Simulation summary

ordered K$_{0.8}$Li$_{0.2}$NbO$_3$ (space group Pm, monoclinic) / r2SCANh / magnetic moment per atom: 0.0 μB/atom
InSb, on the r2SCAN+rVV10 structure / HSE06 hybrid DFT (remark: on the structure from r²SCAN+rVV10) / ε$_{inf}$: 14.1 [experiment: electronic permittivity = 15.7 (optical dielectric constant)]
KH$_4$F$_5$ (space group I4$_1$/a, tetragonal), F vacancy (VF), site 4b at 0 0.25 0.62, in the growth that favours it most / r2SCAN with HSE06 band edges / defect formation energy E^f for a mid-gap Fermi level: 0.81 eV
In$_2$ZnAg$_2$S$_5$ (space group Cm, monoclinic), n-type carriers / HSE06 + spin-orbit coupling / maximum PF/τ at 300 K: 1.6 ×10¹⁰ W/(m K² s) / maximum PF/τ at 600 K: 4.5 ×10¹⁰ W/(m K² s) / maximum PF/τ at 900 K: 8.0 ×10¹⁰ W/(m K² s)